Calculated properties

When ZnCdSe$_{4}$ [P2$_{1}$/c] (+4.5% shear deformation between [001] and [010]) is calculated with DFT-PBEsol, the directionally averaged hole effective mass (harmonic mean) is 0.364 mₑ, the strain-induced change in total energy is 3.910 meV per atom and the τ is 1.260 GPa. When LiBaBO$_{3}$ [C2/m] is calculated with DFT (r2SCAN) (remark: doubtful: two programs disagree under PBEsol), the directionally averaged hole effective mass (harmonic mean) is 3.066 mₑ. When MgCdSn$_{2}$O$_{6}$ [Pm] is calculated with DFT-PBEsol (remark: doubtful), the directionally averaged hole effective mass (harmonic mean) is 1.647 mₑ. When Mg$_{4}$SnTe$_{4}$Se [Cm] is calculated with DFT-PBEsol, the directionally averaged hole effective mass (harmonic mean) is 0.925 mₑ. We ran WC on Ca$_{4}$Cl$_{5}$F$_{3}$ [Pm] (remark: doubtful) and found that its directionally averaged hole effective mass (harmonic mean) is 5.545 mₑ. When perovskite SrSnO$_{3}$ [Pnma] is calculated with DFT-PBEsol, the directionally averaged hole effective mass (harmonic mean) is 1.973 mₑ. We ran DFT (LDA) on InPS$_{2}$Se$_{2}$ [P1] (remark: doubtful) and found that its directionally averaged hole effective mass (harmonic mean) is 0.711 mₑ. We ran DFT-PBEsol on AgAuAl2O4 [P-6m2] and found that its directionally averaged hole effective mass (harmonic mean) is 0.434 mₑ, its G$_{Hill}$ is 69.31 GPa, its E$_{Hill}$ is 184.5 GPa, its elastic stiffness constant C$_{11}$ is 309.9 GPa and its elastic stiffness constant C$_{12}$ is 93.14 GPa. We ran optB86b-vdW on Ba$_{4}$H$_{4}$At$_{3}$Br [I4mm] and found that its directionally averaged hole effective mass (harmonic mean) is 0.637 mₑ. When NaAsS$_{2}$ [Cc] is calculated with DFT (LDA) (remark: doubtful), the directionally averaged hole effective mass (harmonic mean) is 0.656 mₑ. When BaPbTi$_{2}$O$_{6}$ [Amm2] is calculated with DFT-PBEsol, the directionally averaged hole effective mass (harmonic mean) is 0.695 mₑ. When W$_{4}$S$_{3}$Se$_{5}$ [Pm] (+0.8% (001) biaxial strain) is calculated with GFN1-xTB (tight binding) (remark: doubtful: it relaxed to a cell whose proportions differ from the given one's by over 8%), the directionally averaged hole effective mass (harmonic mean) is 0.683 mₑ, the strain-induced change in total energy is 1.524 meV per atom and the direction-averaged in-plane stress σ$_{ip}$ (positive for tension) is 1.660 GPa.